Calculated properties

Ga3Al3N4P2 (Cm) by PET-OMat-S (machine-learned potential) -> cell volume V 332.3 Å³, number of formula units Z 2, volume per atom 13.85 Å³
SnNb2O6 (C2/c) by r2SCAN -> conventional cell volume 469.1 Å³, number of formula units Z 4